formula  space group  method  unit cell volume (hexagonal axes) [Å³]  number of atoms in the cell
GeTa3(PO4)6  R3  r²SCAN  1396  102